At the MACE-MPA-0+D3(BJ) (machine-learned potential) level, trigonal GaAlSb<sub>2</sub> in P3m1 shows a volume of the conventional unit cell of 115.3 Å³, a number of formula units Z of 1 and a volume per atom of 28.81 Å³.
According to rigid-ion Morse (force field), trigonal Sr<sub>3</sub>ZrSn<sub>2</sub>O<sub>9</sub> in P-3m1 has a unit-cell volume (15 atoms) of 206.5 Å³.
According to PET-MAD-S 1.6 (machine-learned potential), tetragonal PtZn in P4/nmm has a unit cell volume (Z = 2) of 58.95 Å³ and a volume per atom of 14.74 Å³.
At the r2SCAN level, Sc3Ga2N5 in Immm shows a cell volume V of 212.1 Å³ and a number of formula units Z of 2.
According to PET-OMat-S (machine-learned potential), trigonal LuF<sub>3</sub> in P-3m1 has a unit cell volume (4 atoms) of 55.30 Å³ and a volume per atom of 13.83 Å³.
According to LDA, tetragonal GaP in P4<sub>2</sub>/mnm has a unit-cell volume of 169.4 Å³ and a number of formula units Z of 4.
At the EAM (force field) level, orthorhombic Ti<sub>3</sub>WAlCo in Amm2 shows a unit cell volume of 392.9 Å³ and a number of atoms in the cell of 24.
According to rev-vdW-DF2, orthorhombic MoTeO<sub>6</sub> in Pmn2<sub>1</sub> has a conventional cell volume of 194.7 Å³, a number of formula units Z of 2 and a volume per atom of 12.17 Å³.
According to PET-OMAD-S (machine-learned potential), trigonal Ga<sub>7</sub>AlAs<sub>8</sub> in P3m1 has a unit cell volume of 363.9 Å³ and a number of formula units Z of 1.
According to OFR2, Sr2Zn4AlGaGe2 in Amm2 has a volume of the unit cell of 394.9 Å³ and a number of formula units Z of 2.
At the SevenNet-l3i5 (machine-learned potential) level, monoclinic Sr<sub>2</sub>PtSO<sub>6</sub> in C2/m shows a unit-cell volume of 289.6 Å³ and a number of formula units Z of 2.
According to CHGNet 0.3.0+D3(BJ) (machine-learned potential), tetragonal SnO<sub>2</sub> in P4<sub>2</sub>/nmc has a cell volume V of 69.58 Å³ and a number of atoms in the cell of 6.
At the r2SCAN level, monoclinic Fe<sub>2</sub>Co<sub>2</sub>B in P2<sub>1</sub>/m shows a unit cell volume (Z = 14) of 701.4 Å³ and a volume per atom of 10.02 Å³.
According to BLYP, A15 V<sub>3</sub>Sn in Pm-3n has a conventional cell volume of 126.8 Å³ and a number of formula units Z of 2.
At the PBEsol level, tetragonal Na<sub>2</sub>Li<sub>2</sub>OI<sub>2</sub> in I4/mmm shows a cell volume V of 303.1 Å³ and a number of formula units Z of 2.
According to PET-MAD-S 1.6 (machine-learned potential), orthorhombic RuCu<sub>2</sub>Al<sub>6</sub> in Cmcm has a unit cell volume (36 atoms) of 584.3 Å³.
At the r2SCAN level, HfFe2Al in Fm-3m (remark: doubtful: the run may have ended in a false, metastable or unconverged electronic or spin state) shows a cell volume of 232.1 Å³ and a number of atoms in the cell of 16.
At the GFN1-xTB (tight binding) level, rhombohedral GeC in R-3m shows a conventional cell volume (hexagonal axes, Z = 6) of 155.1 Å³.
According to PBEsol, tetragonal ZrRhAg<sub>2</sub> in I4/mmm has a conventional cell volume (8 atoms) of 132.2 Å³.
According to r²SCAN+rVV10, tetragonal Ca<sub>2</sub>RhN<sub>2</sub> in I4/mmm has a unit cell volume of 157.2 Å³ and a number of formula units Z of 2.
At the BEEF-vdW level, In4AlP2Sb3 in R3m shows a conventional cell volume (hexagonal axes, 30 atoms) of 946.6 Å³.
According to PET-OMat-S (machine-learned potential), monoclinic ordered Hf<sub>0.625</sub>Ti<sub>0.375</sub>C in C2/m has a cell volume V (32 atoms) of 395.5 Å³ and a volume per atom of 12.36 Å³.
At the r2SCAN level, monoclinic MgScHf<sub>3</sub>TiTa<sub>2</sub>N<sub>10</sub> in Cm shows a cell volume (36 atoms) of 405.0 Å³.
According to LDA, rhombohedral ScSbSeTe<sub>2</sub> in R3m has a volume of the conventional unit cell (hexagonal axes, Z = 3) of 410.7 Å³ and a volume per atom of 27.38 Å³.
At the LDA level, hexagonal MnOs<sub>6</sub>Ga in P-6m2 shows a unit cell volume of 106.4 Å³ and a number of formula units Z of 1.
According to r2SCAN, monoclinic LiCd<sub>2</sub>InS<sub>4</sub> in P2/m has a conventional cell volume (Z = 2) of 380.2 Å³.
At the PET-OMAD-S (machine-learned potential) level, cubic VRhSn in F-43m shows a volume of the unit cell (12 atoms) of 214.1 Å³.
According to r2SCAN, hexagonal CaAuIn in P-62m has a volume of the unit cell (Z = 3) of 213.8 Å³ and a volume per atom of 23.75 Å³.
According to r²SCAN+rVV10, RbGeBrF2 in P21/m has a volume of the unit cell (10 atoms) of 249.5 Å³ and a volume per atom of 24.95 Å³.
At the r2SCAN level, orthorhombic Sr<sub>2</sub>HfS<sub>4</sub> in Pbam shows a unit-cell volume of 349.8 Å³, a number of atoms in the cell of 14 and a volume per atom of 24.99 Å³.
At the PBEsol level, rhombohedral La<sub>2</sub>LuScO<sub>6</sub> in R3 shows a cell volume V (hexagonal axes, 30 atoms) of 478.0 Å³.
According to MS2, SrP6 in Pm-3m has a unit cell volume of 205.6 Å³, a number of atoms in the cell of 7 and a volume per atom of 29.38 Å³.